Simulation summary

Tl3UBr6 (P21/c) / r²SCAN+U / occupation n_6s per Tl atom 2.0 / band center ε_6s − E$_{VBM}$ of occupied Tl states -5.18 eV / occupation n_6p per Tl atom 0.7 / occupation n_6d per U atom 1.7 / occupation n_5f per U atom 3.2 / band center ε_5f − E$_{VBM}$ of occupied U states -0.09 eV
α-Ta(100)/tetragonal BaCu$_{2}$O$_{2}$(112) / r²SCAN+rVV10 / shortest nearest-neighbor distance across the interface 1.90 angstrom / interfacial dipole 0.36 eV
DyOsB4 (Pbam) / r2SCAN meta-GGA / real relative permittivity (n² − k²) at 633 nm 9.5 / imaginary relative permittivity (2nk) at 633 nm 12
Cu$_{3}$Pt$_{3}$Se$_{8}$ (R$\bar{3}$m, #166) / r2SCAN meta-GGA / mean Bader atomic volume of copper 14.4 Å³ / mean Bader atomic volume of platinum 17.7 Å³ / mean Bader atomic volume of selenium 24.8 Å³
PdAs$_{2}$O$_{6}$ (palladium metaarsenate) (P$\bar{3}$1m, #162) / r2SCAN meta-GGA / ΔE$_{f}$ -1.09 eV atom⁻¹
MnNi$_{5}$Ga$_{4}$ (P4/mmm, #123), at p = 20 GPa / GGA-PBEsol / magnetic moment per atom 0.39 Bohr magnetons per atom
NaZnSnBi (P212121) / HSE06 hybrid DFT (remark: without spin-orbit coupling) / calculated band-gap energy 0.33 eV
Gd$_{2}$NpN$_{4}$ (Pbam, #55) / r2SCAN meta-GGA / minimum neptunium–nitrogen bond distance d$_{min}$ 2.03 angstrom / minimum gadolinium–nitrogen bond distance d$_{min}$ 2.36 angstrom
ScGe$_{2}$ (scandium digermanide) (Cmcm, #63), (1 3 1) surface / r2SCAN meta-GGA / WF 4.06 eV
ZrTc (Pm$\bar{3}$m, #221) / r2SCAN meta-GGA / volume per atom 17.6 Å³/atom
CdInPS (R3m, #160), $\mathrm{V_{P}}$ defect / HSE06 hybrid DFT (remark: further charges may be stable) / (1+/3+) defect level above the top of the valence band 0.38 eV / (1+/3+) defect level below the bottom of the conduction band 1.20 eV / (0/1+) defect level above the top of the valence band 1.21 eV / (0/1+) defect level below the bottom of the conduction band 0.37 eV / (1-/0) defect level above the top of the valence band 1.33 eV / (1-/0) defect level below the bottom of the conduction band 0.25 eV
NdCdGa (P-62m) / HSE06 hybrid DFT / S (undoped, 300 K) -13 μV K⁻¹ / S (undoped, 600 K) -23 μV K⁻¹ / S (undoped, 900 K) -25 μV K⁻¹
AgSn$_{2}$Sb$_{2}$ (C2/m, #12), Sb-121 Moessbauer spectrometry / r²SCAN+rVV10 / Sb Mössbauer shift δ (w.r.t. InSb) -1.29 mm/s / Mössbauer quadrupole coupling of antimony -0.36 mm/s / V$_{zz}$(Sb) 0.83 ×10²¹ V/m² / electric field gradient asymmetry η at the antimony nucleus 0.87
C$_{6}$H$_{6}$O$_{4}$ (P2$_{1}$, #4) / r²SCAN+D3(BJ) (remark: doubtful: the cell isn't fully relaxed) / calculated E$_{g}$ (direct) 3.705 eV
K3AuO (Pm-3m), holes / r²SCAN with spin–orbit coupling (remark: The undoped crystal's own electrons and holes change the coefficient by 10 μV/K or more up to 10¹⁹ per cm³ at 600 K and up to 10²⁰ at 900 K, and the second set's often at heavier doping and lower temperature too. Those values, of which some even have their sign reversed, hang on the gap, and on giving electrons and holes the same relaxation time. r2SCAN usually makes a gap too narrow. HSE06 gives these bands a gap of 1.39 eV) / (S²σ/τ)_max at T = 300 K 51 ×10¹⁰ W/(m K² s) / (S²σ/τ)_max at T = 600 K 80 ×10¹⁰ W/(m K² s) / (S²σ/τ)_max at T = 900 K 91 ×10¹⁰ W/(m K² s)
LaLuO$_{3}$ (lanthanum lutetium oxide) (P2/c, #13), superlattice with 2/2 periodicity / r2SCAN meta-GGA / electron effective mass 1.64 m₀